CdPb2Se3 (P-3m1) | GGA-PBEsol | min. optical phonon freq. at Γ (imag. as negative): 50.37 cm^-1
IrCl4F6 (P21/c) | r²SCAN+rVV10 | single-crystal elastic constant C44: 2.5 GPa | single-crystal elastic constant C55: 8.9 GPa | single-crystal elastic constant C66: 4.9 GPa | single-crystal elastic constant C15: -6.4 GPa | single-crystal elastic constant C25: 1.4 GPa | single-crystal elastic constant C35: -0.9 GPa
Al2RhRu2Ti (Cmmm) | HSE | DOS within ~0.2 eV of EF: 0.240 states/eV per atom
In3Ni2 (P-3m1) | r²SCAN | critical temperature for superconductivity with Coulomb parameter μ* = 0.10: 0.00 K | critical temperature for superconductivity with Coulomb parameter μ* = 0.16: 0.00 K
rock-salt strontium sulfide (Fm-3m) | r²SCAN | bulk modulus: 52 GPa; vs measured: bulk modulus 58 GPa
Hf4AuInN2 (P-6m2) | r²SCAN | (ρλ)_max (worst transport axis): 43.5 ×10⁻¹⁶ Ω m²
rock-salt lanthanum phosphide, La 3d5/2 core level | HSE (remark: The crystal has few states at the Fermi level, so the lifted electron may raise that level in the supercell, and the energy with it. In r2SCAN such crystals' lines lay up to 0.8 eV above those with the electron taken out) | BE relative to EF: 826.73 eV
ZnAu2GeS4 (I-4) | HSE | calculated energy gap: 0.99 eV
LuTeBr (Pmmn) | r²SCAN+rVV10 | energy above the convex hull: 22 meV per atom | E_coh per atom: 4.61 eV/atom | mass per unit volume: 6.44 g cm⁻³ | DFT+SOC formation energy: -1.746 eV/atom
Ca2MgMoN4 (Pmn21), electrons | r²SCAN + SOC | highest power factor normalised by the relaxation time at room temperature: 9.7 ×10¹⁰ W/(m K² s) | highest power factor normalised by the relaxation time at 600 K: 21 ×10¹⁰ W/(m K² s) | highest power factor normalised by the relaxation time at 900 K: 29 ×10¹⁰ W/(m K² s)
cubic ScSb(100) deposited on cubic NaBr(100), coincidence cell 2 | r²SCAN+rVV10 (remark: this method failed a lab check: work of separation) | ideal work of separation: 0.253 J/m^2
Ni3Mn2W(PO4)6 (P1) | r²SCAN+U | volume: 12.2 Å³/atom
MnLiNa2F5 (Ima2) | HSE06, on the structure from r²SCAN+U, of the electrons alone, at long wavelengths | linear birefringence: 0.008 | refractive index n: 1.391
Rh5RuB4 (C2/m) | r²SCAN | bulk modulus: 261 GPa
ordered K0.5Li0.5YSe2 (Cmcm) | r²SCAN+rVV10 | effective mass of electrons: 0.55 m0
Y8CAs3Se4 (R-3m) | r²SCAN | bulk modulus: 85 GPa
CoRh2Sb(112) slab (I4/mmm), CoRh2Sb termination above CoRh2Sb | r²SCAN | E_vac − EF: 4.59 eV
cobalt diphosphide(010) slab (P21/c), P termination above Co | r²SCAN | occupied surface-state level above the bulk VBM: 0.29 eV | tensile surface stress τ averaged over in-plane directions: 0.1 N/m
monoclinic NiP2 (C2/c) | r²SCAN | dimensionless Fröhlich coupling strength for electrons: 0.052 | electron polaron stabilization energy: 1.9 meV | conduction-band polaron mass: 0.18 m0 | hole Fröhlich parameter αh: 0.107 | hole polaron binding energy: 3.9 meV | m_pol (holes): 0.51 m0
NaIrF6 (R-3), -1.5% uniaxial strain along [1-100] | r²SCAN | mass per unit volume: 4.749 g cm⁻³ | average nearest-neighbour interatomic distance: 1.934 Å
C18H16FN (P-1) | HSE | calculated energy gap: 4.08 eV
MoHfP (P-62m) | r²SCAN | volume: 15.6 Å³/atom
a-Zn0.8Zr0.2O1.2/GaN stack | r²SCAN with hybrid band edges (remark: a learned potential made the glass; this method failed a lab check: barrier for electrons) | conduction band offset (Zn0.8Zr0.2O1.2 minus GaN): 0.012 eV
SrSiF (R-3m) | r²SCAN shifted to the HSE06 gap | calculated absorption onset energy minus bandgap: 0.54 eV | direct absorption onset at α = 10 μm⁻¹: 2.20 eV | coefficient of direct absorption for 589 nm light: 4.5 per μm | maximum theoretical PV efficiency for a 0.5-micrometer-thick absorber (direct absorption only): 15.1 %
SrCoN (P42/mmc) | r²SCAN | volume: 16.9 Å³/atom
cubic CdTe(110) deposited on monoclinic Ga2Se3(010) | r²SCAN+rVV10 | ideal work of separation: 0.37 J/m^2 | shortest interatomic distance across the interface: 2.67 Å | interface dipole barrier: -0.40 eV
Mn5CoSe12 (C2/m) | r²SCAN+rVV10 | average Bader volume per Co atom: 10.2 Å^3 | average Bader volume per Mn atom: 10.1 Å^3 | average Bader volume per Se atom: 25.9 Å^3
Bi2Te (P-3m1) | r²SCAN+rVV10 | lattice vibrational free energy at 50 K: 12 meV per atom | lattice vibrational free energy at 100 K: 1 meV per atom | lattice vibrational free energy at 200 K: -36 meV per atom | lattice vibrational free energy at 298 K: -85 meV per atom | lattice vibrational free energy at 600 K: -279 meV per atom | lattice vibrational free energy at 1000 K: -598 meV per atom
tetragonal TaNi2(001) deposited on cubic MgO(100) | r²SCAN+rVV10 | shortest interatomic distance across the interface: 2.10 Å | interface dipole barrier: 2.38 eV
Mn2LaSb2 (P-3m1) | r²SCAN | min. optical phonon freq. at Γ (imag. as negative): 75.63 cm^-1
Ru2VSi (Fm-3m) | revTPSS | calculated energy gap: 0.00 eV
MoRh6Pt (P4/mmm) | r²SCAN | electric field gradient (EFG) Vzz at molybdenum nuclei: -0.59 ×10²¹ V/m² | EFG asymmetry (Mo): 0.00 | Mo quadrupolar coupling constant CQ (absolute value): 0.314 MHz | highest Mo NQR frequency: 0.094 MHz